DFT results

Formula & Symmetry & Theory & Result \\
\hline
C$_6$H$_5$NO$_4$S & P2$_1$/c & r2SCAN+rVV10 & electrons per atom (filled shells, N 2p) 1.9; band centre from the valence band top (filled shells, N 2p) -7.61 eV; electrons per atom (filled shells, S 3p) 3.7; band centre from the valence band top (filled shells, S 3p) -3.17 eV \\
Sr2Ga7Ge & P-4m2 & r²SCAN & electrons per atom (filled shells, Ga 4s) 1.1; band centre from the Fermi level (filled shells, Ga 4s) -6.71 eV; electrons per atom (filled shells, Ga 4p) 2.3; band centre from the Fermi level (filled shells, Ga 4p) -3.56 eV; electrons per atom (filled shells, Ge 4s) 1.4; band centre from the Fermi level (filled shells, Ge 4s) -8.31 eV \\
LaYGa$_2$ & Fm$\bar{3}$m & r²SCAN & electrons per atom (filled shells, Ga 4s) 1.2; band centre from the Fermi level (filled shells, Ga 4s) -6.09 eV; electrons per atom (filled shells, Ga 4p) 2.0; band centre from the Fermi level (filled shells, Ga 4p) -1.71 eV \\
YGa$_2$Al$_2$ & I4/mmm & r²SCAN & electrons per atom (filled shells, Y 4d) 2.1; band centre from the Fermi level (filled shells, Y 4d) -2.54 eV; electrons per atom (filled shells, Ga 4s) 1.0; band centre from the Fermi level (filled shells, Ga 4s) -7.35 eV; electrons per atom (filled shells, Ga 4p) 2.4; band centre from the Fermi level (filled shells, Ga 4p) -3.75 eV \\
CaY$_2$GeC & P4/mmm & r²SCAN & electrons per atom (filled shells, Y 4d) 1.9; electrons per atom (filled shells, Ge 4s) 1.5; band centre from the Fermi level (filled shells, Ge 4s) -7.81 eV; electrons per atom (filled shells, Ge 4p) 3.6; band centre from the Fermi level (filled shells, Ge 4p) -1.63 eV; electrons per atom (filled shells, C 2p) 3.6 \\
Ta$_2$Cr$_3$Ga & R$\bar{3}$m & r²SCAN & electrons per atom (filled shells, Ta 5d) 4.0; band centre from the Fermi level (filled shells, Ta 5d) -2.05 eV; electrons per atom (filled shells, Cr 3d) 5.2; band centre from the Fermi level (filled shells, Cr 3d) -1.83 eV; electrons per atom (filled shells, Ga 4s) 1.0; band centre from the Fermi level (filled shells, Ga 4s) -7.76 eV \\
Pd3HoS4 & Pm-3n & r²SCAN & electrons per atom (filled shells, Ho 5d) 1.8; electrons per atom (filled shells, Pd 4d) 9.0; band centre from the Fermi level (filled shells, Pd 4d) -3.39 eV; electrons per atom (filled shells, S 3p) 4.5; band centre from the Fermi level (filled shells, S 3p) -4.54 eV \\
TlMnScSe3 & Cmcm & r2SCAN+rVV10 & electrons per atom (filled shells, Se 4p) 4.8; band centre from the valence band top (filled shells, Se 4p) -2.47 eV \\
C$_8$H$_{12}$O$_4$S & P2$_1$ & r2SCAN+rVV10 & electrons per atom (filled shells, S 3p) 4.0; band centre from the valence band top (filled shells, S 3p) -2.12 eV \\
La2PN4 & Pnma & r²SCAN & electrons per atom (filled shells, N 2p) 4.0; band centre from the Fermi level (filled shells, N 2p) -2.23 eV \\
La$_2$ZrIrP$_2$O$_2$ & P$\bar{4}$m2 & r²SCAN & electrons per atom (filled shells, Ir 5d) 8.0; band centre from the Fermi level (filled shells, Ir 5d) -2.98 eV; electrons per atom (filled shells, P 3p) 3.7; band centre from the Fermi level (filled shells, P 3p) -3.56 eV; electrons per atom (filled shells, O 2p) 4.7; band centre from the Fermi level (filled shells, O 2p) -4.01 eV \\
Er$_7$FeI$_{12}$ & R$\bar{3}$ & r2SCAN+rVV10 & electrons per atom (filled shells, Er 5d) 2.1; electrons per atom (filled shells, Fe 3d) 6.9; band centre from the valence band top (filled shells, Fe 3d) -1.37 eV; electrons per atom (filled shells, I 5p) 5.3; band centre from the valence band top (filled shells, I 5p) -4.33 eV \\